First-principles data

HSE gives ordered ReAl₀.₅Ga₀.₅Si [I-4m2] an energy relative to the P4mm order of 3.508 meV/atom.